First-principles data

formula; symmetry; method; result
Fe3Mn2Pt4Au3; P2/m; PBEsol; "unit cell volume 173.4 Å³; number of formula units Z 1"
rubidium thallium zinc fluoride (Rb2TlZn2F7); #139; r2SCAN; unit cell volume (24 atoms) 373.4 Å³